Calculated properties

Formula  Space group  Theory  Volume of the unit cell (16 atoms) [Å³]  Volume per atom [Å³]
ZrRhPdSn  F-43m  r2SCAN meta-GGA  279.8  17.49